{"formula": "Cd₄MgS₅", "sg": "I-4m2, No. 119", "xc": "PBEsol", "volume [Å³/atom]": 24.3}
{"formula": "LaNiAl₆", "sg": "P4/mmm, No. 123", "xc": "r2SCAN", "volume [Å³/atom]": 18.6}